Within HSE06 + spin-orbit coupling, electron transport in yttrium bismuth oxide (YBiO₄) in P2₁/c is found to have a max. power factor/τ (T = 300 K) of 2.6 ×10¹⁰ W/(m K² s), a max. power factor/τ (T = 600 K) of 7.0 ×10¹⁰ W/(m K² s) and a max. power factor/τ (T = 900 K) of 12 ×10¹⁰ W/(m K² s).

Within HSE06 + spin-orbit coupling, electron transport in beryllium aluminum boride (BeAlB) in F4̄3m is found to have a max. power factor/τ (T = 300 K) of 7.9 ×10¹⁰ W/(m K² s), a max. power factor/τ (T = 600 K) of 21 ×10¹⁰ W/(m K² s) and a max. power factor/τ (T = 900 K) of 38 ×10¹⁰ W/(m K² s).